Computed values

PET-MAD-S 1.6 (machine-learned potential) gives titanium zinc carbide (Ti₆Zn₂C) (space group P4/mmm, No. 123) a cell volume (Z = 1) of 135.1 Å³.
PBEsol gives Sr₂CaTeO₆ (space group C2/m, No. 12) a cell volume (20 atoms) of 276.2 Å³.
PBEsol gives GeSnSTe (space group P4/mmm, No. 123) a cell volume of 100.3 Å³ and a number of formula units Z of 1.
r2SCAN gives cadmium aluminum bismuth telluride (CdAlBiTe) (space group Pmn2₁, No. 31) a cell volume (Z = 2) of 268.3 Å³.
r2SCAN predicts that L21 Ni₂ZrAl has a cell volume of 225.1 Å³ and a number of atoms in the cell of 16.
HSE06 gives Al2Se3S2 (space group Cm) a cell volume (Z = 2) of 336.8 Å³ and a volume per atom of 24.06 Å³.
r2SCAN+D3(BJ) predicts that the Pt-Ag-Cu compound Pt₂AgCu₄ (space group R3m, No. 160) has a cell volume (hexagonal axes) of 279.6 Å³ and a number of atoms in the cell of 21.
r2SCAN+rVV10 gives C₇H₁₂NO₅P (space group P1̄, No. 2) a cell volume of 448.2 Å³ and a number of atoms in the cell of 52.
r2SCAN predicts that barium hexafluorotitanate (BaTiF₆) (space group R3̄m, No. 166) has a cell volume (hexagonal axes) of 343.2 Å³ and a number of atoms in the cell of 24.
PBEsol predicts that the Nb-Mo-Co-Cu compound Nb₃MoCo₂Cu₂ (space group P4mm, No. 99) has a cell volume of 112.1 Å³, a number of formula units Z of 1 and a volume per atom of 14.01 Å³.
r2SCAN+rVV10 gives Hg₂Ge₂As₃P (space group C2, No. 5) a cell volume of 388.2 Å³ and a number of atoms in the cell of 16.
PET-MAD-S 1.6 (machine-learned potential) gives AgSbSn (space group I4mm, No. 107) a cell volume (Z = 2) of 146.1 Å³.
r2SCAN+U gives vanadium dioxide (VO₂) (space group I4/m, No. 87) a cell volume (Z = 8) of 288.7 Å³.
r2SCAN gives PtCoO2 (space group R-3m) a cell volume (hexagonal axes, 12 atoms) of 123.3 Å³.
HSE06 gives hafnium bismuth arsenide (Hf₆Bi₂As) (space group P6̄2m, No. 189) a cell volume of 195.5 Å³ and a number of atoms in the cell of 9.
r2SCAN+rVV10 predicts that the Co-Pd-Pt compound Co₄PdPt₃ (space group I4/mmm, No. 139) has a cell volume of 210.5 Å³ and a number of atoms in the cell of 16.
PBEsol predicts that scandium yttrium aluminum nitride (ScYAlN₃) (space group P3m1, No. 156) has a cell volume (6 atoms) of 67.37 Å³.
PET-MAD-S 1.6+D3(BJ) (machine-learned potential) predicts that Ti3F6Br2Cl4 (space group C2/m) has a cell volume (30 atoms) of 696.4 Å³.
PBEsol gives Ru2MnPt3Ni2 (space group Cmmm) a cell volume of 209.9 Å³, a number of formula units Z of 2 and a volume per atom of 13.12 Å³.
PBEsol predicts that Li2AgAl3Te6 (space group P31m) has a cell volume of 313.3 Å³, a number of atoms in the cell of 12 and a volume per atom of 26.11 Å³.
r2SCAN gives radium thulium selenide (RaTm₂Se₄) (space group Pnma, No. 62) a cell volume of 810.0 Å³, a number of atoms in the cell of 28 and a volume per atom of 28.93 Å³.
r2SCAN+rVV10 gives silicon monoselenide (SiSe) (space group C2/m, No. 12) a cell volume of 209.9 Å³ and a number of atoms in the cell of 8.
SOGGA predicts that TaIrAl (space group I4mm) has a cell volume (6 atoms) of 89.83 Å³.
LAK gives Ag₂Al₂Se₂TeS (space group P1, No. 1) a cell volume of 211.2 Å³ and a number of formula units Z of 1.
LDA gives GeSb₂Se₄ (space group I4̄m2, No. 119) a cell volume (Z = 2) of 350.4 Å³.
PET-OMAD-S (machine-learned potential) gives scandium tantalum cadmium arsenide (ScTaCd₂As₂) (space group F222, No. 22) a cell volume of 442.6 Å³, a number of formula units Z of 4 and a volume per atom of 18.44 Å³.
SevenNet-l3i5 (machine-learned potential) gives ZnHfO3 (space group Cm) a cell volume (20 atoms) of 247.0 Å³ and a volume per atom of 12.35 Å³.
BEEF-vdW predicts that skutterudite CeOs₄P₁₂ has a cell volume of 535.8 Å³, a number of atoms in the cell of 34 and a volume per atom of 15.76 Å³.
r2SCAN+rVV10 gives Ga4NP2As (space group Pm) a cell volume of 145.1 Å³ and a number of atoms in the cell of 8.
r2SCAN gives potassium alanate (KAlH₄) (space group I4₁/amd, No. 141) a cell volume (24 atoms) of 409.2 Å³.
r2SCAN gives Li₂SrSiS₄ (space group I4̄2m, No. 121) a cell volume (Z = 2) of 327.7 Å³.
r2SCAN gives strontium niobium tungsten telluride (SrNbWTe₅) (space group P1, No. 1) a cell volume (80 atoms) of 2467 Å³.